Computed values

With r²SCAN, we obtain for SnPd2SrAs (P4/nmm) a C_abs/V of a small sphere in water (400–700 nm) of 32 μm²/μm³ and a C_abs/V of a small sphere in water (700–1350 nm) of 4.9 μm²/μm³. Calculations on tetragonal Nb5Ge3 with r²SCAN yield a C_abs/V of a small sphere in water (400–700 nm) of 13 μm²/μm³ and a C_abs/V of a small sphere in water (700–1350 nm) of 5.3 μm²/μm³. With r²SCAN, we obtain for Y3LaB24 (P4/mmm) a C_abs/V of a small sphere in water (400–700 nm) of 10 μm²/μm³ and a C_abs/V of a small sphere in water (700–1350 nm) of 27 μm²/μm³. Calculations on Ti3Si2 (P4/mbm) with r²SCAN yield a C_abs/V of a small sphere in water (400–700 nm) of 14 μm²/μm³ and a C_abs/V of a small sphere in water (700–1350 nm) of 5.6 μm²/μm³. Calculations on TaTi2Ge2 (P4/mbm) with r²SCAN yield a C_abs/V of a small sphere in water (400–700 nm) of 14 μm²/μm³ and a C_abs/V of a small sphere in water (700–1350 nm) of 5.1 μm²/μm³. With r²SCAN, we obtain for trimolybdenum phosphide (I-42m) a C_abs/V of a small sphere in water (400–700 nm) of 9.7 μm²/μm³ and a C_abs/V of a small sphere in water (700–1350 nm) of 2.9 μm²/μm³. With r²SCAN, we obtain for AgAu2Zn8 (Immm) a C_abs/V of a small sphere in water (400–700 nm) of 11 μm²/μm³ and a C_abs/V of a small sphere in water (700–1350 nm) of 2.4 μm²/μm³. Calculations on Sr2PdSn (Amm2) with r²SCAN yield a C_abs/V of a small sphere in water (400–700 nm) of 27 μm²/μm³ and a C_abs/V of a small sphere in water (700–1350 nm) of 5.6 μm²/μm³. Calculations on AuCuCa2 (P21/m) with r²SCAN yield a C_abs/V of a small sphere in water (400–700 nm) of 33 μm²/μm³ and a C_abs/V of a small sphere in water (700–1350 nm) of 7.1 μm²/μm³. With r²SCAN, we obtain for GaSrSi (P-6m2) a C_abs/V of a small sphere in water (400–700 nm) of 12 μm²/μm³ and a C_abs/V of a small sphere in water (700–1350 nm) of 11 μm²/μm³. With r²SCAN, we obtain for ErRh3B2 (P6/mmm) a C_abs/V of a small sphere in water (400–700 nm) of 18 μm²/μm³ and a C_abs/V of a small sphere in water (700–1350 nm) of 3.7 μm²/μm³. With r²SCAN, we obtain for ScMg5Ag4 (P4/mmm) a C_abs/V of a small sphere in water (400–700 nm) of 15 μm²/μm³ and a C_abs/V of a small sphere in water (700–1350 nm) of 3.4 μm²/μm³. Calculations on TaFr2Po3O12 (R-3m) with r²SCAN yield a C_abs/V of a small sphere in water (400–700 nm) of 11 μm²/μm³ and a C_abs/V of a small sphere in water (700–1350 nm) of 6.3 μm²/μm³. With r²SCAN, we obtain for ordered SrGa0.25Al0.75 (Pmm2) a C_abs/V of a small sphere in water (400–700 nm) of 25 μm²/μm³ and a C_abs/V of a small sphere in water (700–1350 nm) of 8.0 μm²/μm³. With r²SCAN, we obtain for Zr2PtAu (P21/m) a C_abs/V of a small sphere in water (400–700 nm) of 17 μm²/μm³ and a C_abs/V of a small sphere in water (700–1350 nm) of 5.3 μm²/μm³. With r²SCAN, we obtain for Zr5In3 (Cmmm) a C_abs/V of a small sphere in water (400–700 nm) of 16 μm²/μm³ and a C_abs/V of a small sphere in water (700–1350 nm) of 5.1 μm²/μm³. With r²SCAN, we obtain for Cd4Cu7As (Pnnm) a C_abs/V of a small sphere in water (400–700 nm) of 15 μm²/μm³ and a C_abs/V of a small sphere in water (700–1350 nm) of 3.5 μm²/μm³. Calculations on hexagonal niobium diboride with r²SCAN yield a C_abs/V of a small sphere in water (400–700 nm) of 21 μm²/μm³ and a C_abs/V of a small sphere in water (700–1350 nm) of 2.9 μm²/μm³. Calculations on Zn2RuMgY4 (R-3m) with r²SCAN yield a C_abs/V of a small sphere in water (400–700 nm) of 17 μm²/μm³ and a C_abs/V of a small sphere in water (700–1350 nm) of 7.6 μm²/μm³. With r²SCAN, we obtain for Ca2Pt4Ga3Ge (P-4m2) a C_abs/V of a small sphere in water (400–700 nm) of 26 μm²/μm³ and a C_abs/V of a small sphere in water (700–1350 nm) of 3.8 μm²/μm³. Calculations on BiY4Se3 (Cmmm) with r2SCAN+rVV10 yield a C_abs/V of a small sphere in water (400–700 nm) of 20 μm²/μm³ and a C_abs/V of a small sphere in water (700–1350 nm) of 15 μm²/μm³. Calculations on CaPdSi (Pnma) with r²SCAN yield a C_abs/V of a small sphere in water (400–700 nm) of 26 μm²/μm³ and a C_abs/V of a small sphere in water (700–1350 nm) of 6.4 μm²/μm³. Calculations on SrPd12P6 (R-3m) with r²SCAN yield a C_abs/V of a small sphere in water (400–700 nm) of 20 μm²/μm³ and a C_abs/V of a small sphere in water (700–1350 nm) of 5.9 μm²/μm³. With r²SCAN, we obtain for SnIr2Zr2 (P4/mbm) a C_abs/V of a small sphere in water (400–700 nm) of 11 μm²/μm³ and a C_abs/V of a small sphere in water (700–1350 nm) of 4.4 μm²/μm³.